First-principles data

* Zr₂RhZn₂In₆ (P4/mmm, no. 123): r2SCAN ΔHf -0.4 eV atom⁻¹
* H₂Cd₂O₃ (P-3m1, no. 164): LDA (remark: doubtful: it includes the strain energy of another functional's geometry) ΔHf -1.2 eV atom⁻¹
* NbCrB₃ (C2/m, no. 12), superlattice with a 2 + 2 repeat: r2SCAN (remark: doubtful: it includes the strain energy of another functional's geometry) ΔHf -0.5 eV atom⁻¹
* MnCrNbO₆ (P4₂nm, no. 102): r²SCAN+U ΔHf -2.4 eV atom⁻¹
* CaAg₁₁Zn (C2/m, no. 12): r2SCAN ΔHf -0.1 eV atom⁻¹
* RbCuTiSe₂S (Cmcm, no. 63): r2SCAN ΔHf -1.2 eV atom⁻¹
* YAgSi (P-62m): PBEsol ΔHf -0.7 eV atom⁻¹
* BaCaLaNbO6 (I-4): r2SCAN ΔHf -3.2 eV atom⁻¹
* Ti₃MoMn₆Al₂ (P3m1, no. 156): r2SCAN ΔHf -0.2 eV atom⁻¹
* Ca₆ZrO₈ (Fm-3m, no. 225): SCAN (remark: doubtful: it includes the strain energy of another functional's geometry) ΔHf -3.4 eV atom⁻¹
* C15H15I2NO4S2 (P-1): r²SCAN+rVV10 ΔHf -0.1 eV atom⁻¹
* CdZn₄Te₅ (I-4, no. 82): r2SCAN ΔHf -0.6 eV atom⁻¹
* MoCu3 (Pmmm): LDA (remark: doubtful: it includes the strain energy of another functional's geometry) ΔHf 0.2 eV atom⁻¹
* LiCuGa₂O₄ (P2₁, no. 4): HSE06 ΔHf -1.7 eV atom⁻¹
* Mn₂Pd₄InP (R-3m, no. 166): PBEsol ΔHf -0.3 eV atom⁻¹
* B₂Ga₄As₃Sb₃ (P3m1, no. 156): r²SCAN+SOC (remark: doubtful: it includes the strain energy of another functional's geometry) ΔHf 0.1 eV atom⁻¹
* YAuGeS₃ (Pnma, no. 62): r2SCAN ΔHf -1.0 eV atom⁻¹
* In₂Ga₃AsBi₄ (R3m, no. 160): vdW-DF2 ΔHf 0.0 eV atom⁻¹
* Tl3YS3 (P21/m): r²SCAN+rVV10 ΔHf -1.2 eV atom⁻¹
* Rh₂Ge (Fm-3m, no. 225): r2SCAN ΔHf -0.4 eV atom⁻¹
* Hf₂NiPdGe₂ (P-4m2, no. 115): r2SCAN ΔHf -0.8 eV atom⁻¹
* α-cobalt orthosilicate: rVV10 ΔHf -1.7 eV atom⁻¹; vs experiment: formation enthalpy = -1399 kJ/mol (298 K)
* Zr₂Al (I4/mcm, no. 140): LDA ΔHf -0.3 eV atom⁻¹
* InGa2AlO6 (P-1): r2SCAN ΔHf -2.3 eV atom⁻¹